Formula, Functional, Result
cubic Ti2C(100) on a SiC(100) (F-43m) substrate, r2SCAN+rVV10, d_min (film–substrate) 1.54 Å; interface dipole Δ -2.23 eV
P-3m1 PtSe2(0001) on I-42d ZnSiAs2(110), r2SCAN+rVV10, d_min (film–substrate) 2.57 Å; interface dipole Δ 0.21 eV
I4/mmm In(101) on Cmcm Ta3N5(110), r2SCAN+rVV10, d_min (film–substrate) 2.26 Å; interface dipole Δ -0.25 eV
Fm-3m Au(110) on I-42d MgGeAs2(110), r2SCAN+rVV10, d_min (film–substrate) 2.47 Å; interface dipole Δ 0.551 eV
α-Tl(0001) on a hexagonal BN(0001) substrate, r2SCAN+rVV10, d_min (film–substrate) 3.61 Å; interface dipole Δ 0.461 eV
face-centered cubic Pd(100) on a SiC(100) (F-43m) substrate, r2SCAN+rVV10, d_min (film–substrate) 1.94 Å; interface dipole Δ -1.42 eV
H-phase Ti2AlN(0001) on an orthorhombic RuP2(001) substrate, r2SCAN+rVV10, d_min (film–substrate) 2.42 Å; interface dipole Δ -0.14 eV
monoclinic Ni3Sn4(001) on a cubic SrZrO3(100) substrate, r2SCAN+rVV10, d_min (film–substrate) 2.00 Å; interface dipole Δ 1.64 eV
hexagonal AuSn(0001) on a cubic BeS(110) substrate, r2SCAN+rVV10, d_min (film–substrate) 2.35 Å; interface dipole Δ -0.713 eV
P63/mmc Re(0001) on P-3m1 Ho2O2Se(0001), r2SCAN+rVV10, d_min (film–substrate) 2.23 Å; interface dipole Δ 1.50 eV
cubic VN(100) on a trigonal SrMg2N2(10-11) substrate, r2SCAN+rVV10, d_min (film–substrate) 1.78 Å; interface dipole Δ 1.69 eV
α-Al(110) on a tetragonal BAsO4(100) substrate, r2SCAN+rVV10, d_min (film–substrate) 1.74 Å; interface dipole Δ -1.10 eV
cubic Y3Al5O12(110) on a rhombohedral NaHF2(01-12) substrate, r2SCAN+rVV10, d_min (film–substrate) 1.79 Å
α-Al(100) on a cubic Th3P4(100) substrate, r2SCAN+rVV10, d_min (film–substrate) 2.48 Å; interface dipole Δ 1.18 eV
tetragonal CuAl2(101) on a rhombohedral CdCN2(11-20) substrate, r2SCAN+rVV10, d_min (film–substrate) 1.95 Å; interface dipole Δ 1.32 eV
C49 ZrSi2(010) on a cubic BaTe(100) substrate, r2SCAN+rVV10, d_min (film–substrate) 3.02 Å
tetragonal YSi2(103) on a tetragonal MgF2(100) substrate, r2SCAN+rVV10, d_min (film–substrate) 2.31 Å; interface dipole Δ -0.23 eV
hexagonal WC(10-10) on a tetragonal TeO2(101) substrate, r2SCAN+rVV10, d_min (film–substrate) 2.09 Å; interface dipole Δ 0.54 eV
"cubic OsSi(100) on a trigonal SiO2(10-11) substrate, lattice match 4", r2SCAN+rVV10, d_min (film–substrate) 1.68 Å
cubic TiW(110) [bcc (110)] on a cubic BN(110) substrate, r2SCAN+rVV10, d_min (film–substrate) 1.97 Å; interface dipole Δ -0.639 eV
cuprite Cu2O(110) on an orthorhombic LaLuO3(001) substrate, r2SCAN+rVV10, d_min (film–substrate) 1.80 Å
benitoite-type BaTiSi3O9(0001) on a tetragonal CdSnP2(101) substrate, r2SCAN+rVV10, d_min (film–substrate) 1.61 Å; interface dipole Δ 1.69 eV
I4/mmm In(001) on I4/mcm Ba3TiS5(001), r2SCAN+rVV10, d_min (film–substrate) 2.58 Å; interface dipole Δ 1.01 eV
L12 ThRh3(100) on a hexagonal CaAgP(10-10) substrate, r2SCAN+rVV10, d_min (film–substrate) 2.25 Å; interface dipole Δ 1.17 eV